DFT results

formula & symmetry & case & functional & remark & result \\
\hline
ZnMnCrS$_{4}$ & Imma & - & DFT (r2SCAN) & - & Cv (T = 50 K) 28.7 J/(mol K); Cv (T = 100 K) 82.6 J/(mol K); Cv (T = 200 K) 138.6 J/(mol K); Cv (T = 298 K) 156.8 J/(mol K); Cv (T = 600 K) 170.1 J/(mol K); Cv (T = 1000 K) 172.9 J/(mol K) \\
ordered Ba$_{0.5}$Ca$_{0.5}$SeO$_{4}$ & R$\bar{3}$ & - & DFT (r2SCAN) & - & Cv (T = 50 K) 30.6 J/(mol K); Cv (T = 100 K) 60.0 J/(mol K); Cv (T = 200 K) 93.0 J/(mol K); Cv (T = 298 K) 111.6 J/(mol K); Cv (T = 600 K) 136.2 J/(mol K); Cv (T = 1000 K) 144.0 J/(mol K) \\
TiVO$_{3}$ & R$\bar{3}$ & - & r2SCAN+U & - & Cv (T = 50 K) 6.0 J/(mol K); Cv (T = 100 K) 29.0 J/(mol K); Cv (T = 200 K) 71.5 J/(mol K); Cv (T = 298 K) 94.0 J/(mol K); Cv (T = 600 K) 115.5 J/(mol K); Cv (T = 1000 K) 121.0 J/(mol K) \\
ordered In$_{0.5}$Ga$_{0.5}$Se$_{0.5}$S$_{0.5}$ & P$\bar{3}$m1 & - & r2SCAN+rVV10 & - & Cv (T = 50 K) 16.4 J/(mol K); Cv (T = 100 K) 30.6 J/(mol K); Cv (T = 200 K) 42.8 J/(mol K); Cv (T = 298 K) 46.4 J/(mol K); Cv (T = 600 K) 49.0 J/(mol K); Cv (T = 1000 K) 49.6 J/(mol K) \\
Ca2AcSnN & P4/mmm & - & r2SCAN+rVV10 & - & distance to the convex hull 0.0 meV atom⁻¹; cohesive energy of the solid 4.42 eV per atom; electronic density of states at the Fermi level N(E$_{F}$) 0.03 per eV per atom; unenhanced Sommerfeld coefficient γ 0.30 mJ/(mol K²); density 5.69 g/cm³; ΔH$_{f}$ (incl. SOC) -1.121 eV per atom \\
V$_{2}$Pd$_{5}$Au & Pbam & - & DFT (r2SCAN) & - & distance to the convex hull 2 meV atom⁻¹; cohesive energy of the solid 4.42 eV per atom; electronic density of states at the Fermi level N(E$_{F}$) 0.65 per eV per atom; unenhanced Sommerfeld coefficient γ 12.16 mJ/(mol K²); density 11.47 g/cm³; ΔH$_{f}$ (incl. SOC) -0.271 eV per atom \\
WTa$_{2}$VC$_{3}$ & R3m & - & PBEsol+DMFT & - & electronic specific heat coefficient C$_{el}$/T 7.448 mJ/(mol K²) \\
TaV$_{2}$C$_{2}$ & R$\bar{3}$m & (11$\bar{2}$0)-plane biaxial strain: +0.8% & PBEsol+DMFT & - & electronic specific heat coefficient C$_{el}$/T 7.935 mJ/(mol K²) \\
AgHg$_{2}$GaS$_{4}$ & I$\bar{4}$2m & - & r2SCAN, harmonic, at constant volume & - & harmonic phonon specific heat C$_{ph}$ at 298 K using the r2SCAN functional 184.8 J/(mol K) \\
Ho$_{5}$PdSb$_{2}$ & Pnma & - & r2SCAN+rVV10 & - & distance to the convex hull 0.0 meV atom⁻¹; electronic density of states at the Fermi level N(E$_{F}$) 0.55 per eV per atom; unenhanced Sommerfeld coefficient γ 10.32 mJ/(mol K²); density 9.33 g/cm³; net magnetic moment excluding 4f moments 0.91 μB per formula unit; ΔH$_{f}$ (incl. SOC) -0.979 eV per atom \\
a-FeNbP (atomic ratio Fe:Nb:P = 78:9:13) & - & - & DFT (r2SCAN) & a learned potential made the glass; some cells are partly ordered & vibrational entropy at 300 K 3.48 k_B per atom; zero-point energy 38.5 meV atom⁻¹ \\
Sc2NiP & Amm2 & - & PBEsol+DMFT & - & electronic specific heat coefficient C$_{el}$/T 5.816 mJ/(mol K²) \\